Simulation summary

trigonal Ti$_3$S$_4$Se$_2$ in P3m1 by rVV10 (remark: without LO-TO splitting) -> highest Γ-point phonon frequency 358 cm-1
tetragonal MnPd$_6$Ge in P4/mmm by DFT (r2SCAN) -> slope of ln(magnetic moment) vs. ln(volume) 0.35, bulk modulus 168 GPa
monoclinic Mn$_2$TiO$_6$ in C2/m by r²SCAN+U+rVV10 -> Ti NQCC (absolute value) 35.2 MHz, highest NQR transition frequency for Ti 7.53 MHz
Rb4Cd3SnCl12 in Im-3m by r²SCAN+rVV10 -> Sn 5p electron count per atom (filled states) 1.4, Cl 3p electron count per atom (filled states) 5.7, chlorine 3p band centre (filled states only, valence band top at zero) -3.04 eV
tetragonal Pd$_2$Ge in I4/mmm by hybrid DFT (HSE06) -> computed energy band gap 0.00 eV
tetragonal Sc$_2$RhGa$_5$ in I4/mmm by DFT (r2SCAN) -> bare conduction-electron plasma energy E$_p$ 5.31 eV, unscreened plasma energy (minimum over polarisation directions) 4.76 eV, position of the lowest plasmon resonance 14.63 eV, quasi-static Q$_{LSPR}$ (−ε$_1$/ε$_2$) at 633 nm 0.21, solar absorptance α$_s$ (opaque) 35 %, visible light transmittance of a 10 nm film 21 %
monoclinic NaPmBr$_4$ in P2/m by r²SCAN+rVV10 -> m$_{dh}$* 1.8 mₑ, effective density of states in the valence band at room temperature 5.9e+19 cm^-3, splitting of the top two valence bands 0.12 eV
orthorhombic RbGdMnTe$_3$ in Cmcm by r²SCAN+rVV10 -> d$_{NN}$(Mn–Te) 2.69 Å, d$_{NN}$(Gd–Te) 3.11 Å, d$_{NN}$(Rb–Te) 3.65 Å